Computed values

Co<sub>3</sub>Pt<sub>5</sub> in P4/mmm
functional: r2SCAN
Co spin moment magnitude (with SOC): 2.22 μB
Pt spin moment magnitude (with SOC): 0.33 μB
net spin magnetisation including spin-orbit coupling: 7.93 μB per formula unit

Gd2CuPo2O6(SO4)2 in P-1
functional: r2SCAN+U
Gd spin moment magnitude (with SOC): 6.82 μB
Cu spin moment magnitude (with SOC): 0.70 μB